We ran MS2 on CsCl-type MgRh in Pm-3m and found that its cell volume V is 29.67 Å³ and its number of formula units Z is 1. We ran DFT (r2SCAN) on cotunnite (plumbous chloride) in No. 62 and found that its cell volume V is 319.2 Å³ and its number of formula units Z is 4. We ran DFT (r2SCAN) on distrontium germanide in No. 225 and found that its cell volume V is 447.0 Å³, its number of formula units Z is 4 and its volume per atom is 37.25 Å³. When Ge2Bi2STe4 in Cm is calculated with DFT (r2SCAN), the cell volume V is 593.5 Å³, the number of atoms in the cell is 18 and the volume per atom is 32.97 Å³.